Na7EuGa6AlGe5O24B2H8 (P1, triclinic) by r2SCAN meta-GGA => volume 14.1 Å³ per atom
magnesium gallium aluminum germanide (MgGaAlGe) (Pm, monoclinic) by r2SCAN meta-GGA => width of hyperbolic range 0.16 eV, mean interband ε2 from 800 to 2500 nm 44
ZnH2C4O4 (C2/c) by r2SCAN meta-GGA => vibrational free energy (50 K) 154 meV/atom, vibrational free energy (100 K) 153 meV/atom, vibrational free energy (200 K) 145 meV/atom, vibrational free energy (298 K) 132 meV/atom, vibrational free energy (600 K) 68 meV/atom, vibrational free energy (1000 K) -59 meV/atom
Ca2Ba2SbAsO (I4mm, tetragonal) by r2SCAN+rVV10 and r2SCAN (remark: signs depend on the cell's orientation) => piezoelectric strain coefficient (d15) 0.2 pC/N, piezoelectric strain coefficient (d31) -2.2 pC/N, piezoelectric strain coefficient (d33) 5.2 pC/N
RaCuCmS3 (Cmcm, orthorhombic) by r2SCAN+rVV10 => distance to the next valence band of its spin 0.03 eV
C12H10Cl2N2 (P-1, triclinic) by r2SCAN+rVV10 => elastic constant (C11) 18.5 GPa, elastic constant (C12) 8.7 GPa, elastic constant (C13) 10.3 GPa, elastic constant (C22) 17.6 GPa, elastic constant (C23) 6.0 GPa, elastic constant (C33) 35.3 GPa
In2TeS (R3m) by r2SCAN meta-GGA => lowest optical phonon at the zone centre (negative if imaginary) 58.88 cm⁻¹
gallium aluminum vanadium fluoride (GaAlVF6) (P312, trigonal) by HSE06 hybrid DFT => calculated band gap 3.63 eV
Zr-Ti-In compound Zr3Ti2In3 (P6_3/mcm, hexagonal) by r2SCAN meta-GGA => log moment slope with log volume 1.82, hydrostatic bulk modulus 104 GPa
O0.6La0.4 glass, substitutional Co on the La site (Co_La) by HSE06 hybrid DFT (remark: this method failed its lab check; a learned potential made the glass) => standard deviation over sites of the transition level above valence band (+1/0) 0.13 eV, standard deviation over sites of the transition level above valence band (0/-1) 0.29 eV, standard deviation over sites of the transition level above valence band (-1/-2) 0.39 eV
P63/mmc Ti(0001) on P4/nmm ZrS(001) by r2SCAN+rVV10 => work of separation 2.95 J/m², shortest distance across 2.44 Å, contact potential 1.21 eV
Ca3Zn4Ge2 (C2/m) by r2SCAN meta-GGA => states at the Fermi level per eV per atom of its element (Ca 3d) 0.34, states at the Fermi level per eV per atom of its element (Zn 3d) 0.005, states at the Fermi level per eV per atom of its element (Ge 4s) 0.010, states at the Fermi level per eV per atom of its element (Ge 4p) 0.19
europium copper scandium sulfide (EuCuScS3) (Cmcm, orthorhombic) by r2SCAN+U => mean spins with what they induce (Eu) 6.99 μB
neodymium manganese silicide (NdMnSi2) (Cmcm, orthorhombic) by r2SCAN meta-GGA => field gradient Vzz (Mn) 0.73 ×10²¹ V/m², field gradient's asymmetry (Mn) 0.68, quadrupole coupling size (Mn) 5.84 MHz, highest NQR line (Mn) 1.63 MHz
CdCuAgSiS4 (I-4, tetragonal), evaluated at temperature T = 300 K by r2SCAN meta-GGA => cubic forces at classical thermal displacements percent of harmonic 21, four phonon percent of heat carrying phonons scattering 21, tunnelling percent of conductivity 8
sodium gold tin telluride (NaAuSnTe2) (P2/c, monoclinic) by r2SCAN+rVV10 => nearest neighbours (Au–Te) 2.65 Å, nearest neighbours (Au–Sn) 2.76 Å, nearest neighbours (Na–Te) 3.24 Å
cesium lithium plutonium oxide (CsLiPuO3) (P2_1/m, monoclinic) by r2SCAN meta-GGA => nearest neighbours (Li–O) 1.91 Å, nearest neighbours (Pu–O) 2.12 Å, nearest neighbours (Cs–O) 3.16 Å
MnReF6 (R-3) by r2SCAN+U => electron density of states mass 13 m_e, effective density of conduction states at 300 K 1.2e+21 per cm³, distance to the next conduction band of its spin 0.01 eV, distance to the conduction bottom of the other spin 1.47 eV, hole mass 20 m_e, hole density of states mass 22 m_e
sodium lithium rhodium hydride (Na2LiRhH6) (P-3m1, trigonal) by r2SCAN meta-GGA => electrons per atom (filled shells, Rh 4d) 8.4, band centre from the valence band top (filled shells, Rh 4d) -1.06 eV, electrons per atom (filled shells, H 1s) 1.3, band centre from the valence band top (filled shells, H 1s) -1.91 eV
cesium copper plutonium sulfide (CsCuPuS3) (Cmcm, orthorhombic) by r2SCAN+rVV10 => nearest neighbours (Cu–S) 2.29 Å, nearest neighbours (Pu–S) 2.69 Å, nearest neighbours (Cs–S) 3.48 Å
La-Tl-Bi compound La5Tl2Bi2 (Cmce, orthorhombic) by r2SCAN meta-GGA => bulk modulus 47 GPa
C26H38N6S2 (P-1) by r2SCAN+rVV10 => electrons per atom (filled shells, C 2p) 2.8, band centre from the valence band top (filled shells, C 2p) -5.23 eV, electrons per atom (filled shells, H 1s) 0.7, band centre from the valence band top (filled shells, H 1s) -5.74 eV, electrons per atom (filled shells, N 2p) 3.6, band centre from the valence band top (filled shells, N 2p) -5.05 eV
Na4PaNp3N8 (R-3m) by r2SCAN meta-GGA => sizes of spin moments (with spin-orbit coupling, Np) 1.82 μB, sizes of spin moments (with spin-orbit coupling, N) 0.12 μB, net spin moment (with spin-orbit coupling) 5.61 μB per formula unit
Cd4ZnTe5 (I-4) by Stillinger-Weber (force field) => lowest optical phonon at the zone centre (negative if imaginary) 72.33 cm⁻¹
As2Se2S (C2/m, monoclinic), evaluated at temperature T = 300 K by r2SCAN+rVV10 => median free path (heat carriers) 8.3 nm, median speed (heat carriers) 1.7 km/s, median lifetime (heat carriers) 4.6 ps
Sr-Pt-In-Sn compound Sr2Pt4InSn3 (P-4m2, tetragonal) by r2SCAN meta-GGA => states at Fermi level with spin-orbit coupling 0.51 per eV per atom
ZrV6Ge6 (P6/mmm) by r2SCAN meta-GGA => reflectance (450 nm) 45 %, reflectance (550 nm) 48 %, reflectance (633 nm) 50 %, reflectance (650 nm) 50 %
Zn4O3S (I-42m, tetragonal) by HSE06 hybrid DFT => calculated band gap 2.35 eV
TiBrCl (Pmn2_1, orthorhombic) by r2SCAN+U+rVV10 => largest spin moment within a sphere 1.55 μB, best other order less best altermagnet -20 meV per magnetic atom
BiSBr (P21/m), sheet, 1 layer by rVV10 => cleavage energy 0.28 J/m²
rhombohedral indium borate (10-11) covered by hexagonal aluminum nitride (11-20), coincidence cell 2 by r2SCAN+rVV10 with HSE06 band edges => valence offset (film less substrate) 1.33 eV, conduction offset (film less substrate) 2.21 eV
Zn3P2S8 (P-4n2, tetragonal) by r2SCAN meta-GGA => gap slope with pressure -39.6 meV/GPa, calculated gap slope with log volume 1.58 eV, calculated least direct gap slope with log volume 1.58 eV, hydrostatic bulk modulus 40.0 GPa